r2SCAN meta-GGA predicts that Ni3Ir2Zn4GeSb in P3m1 has a density of 10.68 g/cm³, an energy relative to competing phases of 102 meV/atom, a cohesive energy (E_coh) of 3.88 eV atom⁻¹ and a N(E_F) of 0.38 per eV per atom.
LAK gives Ni3Sr2P4 in #115 (keeping the Ca2Ni3P4 lattice) a DOS within ~0.2 eV of E_F of 0.449 states/eV per atom.
r2SCAN+rVV10 with HSE06 band edges gives a GeSe(100) (Pnma)/Ag2BaS2(0001) (P-3m1) junction an E_v(GeSe) - E_v(Ag2BaS2) of 0.45 eV and an E_c(GeSe) - E_c(Ag2BaS2) of -0.20 eV.
r2SCAN meta-GGA predicts that Au3Zr3Mg2 in #193 has an average atomic basin volume of magnesium from Bader analysis of 5.8 Å³, an average atomic basin volume of zirconium from Bader analysis of 17.1 Å³ and an average atomic basin volume of gold from Bader analysis of 31.8 Å³.
r2SCAN meta-GGA predicts that CoGd2Si2 in #12 has a slope of ln(magnetic moment) vs. ln(volume) of 0.31 and a bulk modulus (K) of 88.0 GPa.
MACE-MPA-0+D3(BJ) (machine-learned potential) predicts that bismuth oxyfluoride (BiOF) in #166 (keeping the ErOF lattice) has a lowest zone-center optical phonon frequency (negative if imaginary) of 66.32 cm^-1.
r2SCAN meta-GGA predicts that ordered SrIn0.25Al0.75 in #25 has a L* (CIELAB colour) of 73, a CIELAB a* of 0.00, a CIE b* of 3 and a C* value in CIELAB color space of 3.
r2SCAN meta-GGA predicts that the (101) surface of Rh2B in P42/mnm (remark: perhaps lowered by a distortion) has a surface energy per unit area of 1.86 J/m^2.
r2SCAN+rVV10 predicts that pyrargyrite silver thioantimonite has an electron DOS mass m_de of 0.94 mₑ, an effective density of states in the conduction band at 300 K of 2.3e+19 cm⁻³, an energy separation between the two lowest conduction bands of 0.45 eV, an effective mass (holes) of 0.48 mₑ, a DOS effective mass m*_DOS (holes) of 0.49 mₑ and an effective DOS N_v (T = 300 K) of 8.7e+18 cm⁻³.
r2SCAN shifted to the HSE06 gap predicts that Pb2CdB2O6 in #12 has a n at 589 nm along the indicatrix axis 13° from the crystallographic c axis of 2.07, a refractive index for 589 nm light polarised parallel to the b-axis of 2.16 and a principal refractive index at 589 nm (16° from a) of 2.25.
r2SCAN meta-GGA gives Co9Fe2Y in #127 an average net Bader charge per Y atom of 1.70 e, an average net Bader charge per Fe atom of 0.31 e and an average net Bader charge per Co atom of -0.26 e.
HSE06+BSE predicts that Ta2SrBa3O9 in #164 has an E_b (lowest direct exciton) of 0.726 eV, an energy of the first bright exciton of 4.526 eV and a n(589 nm) with excitonic effects of 2.156.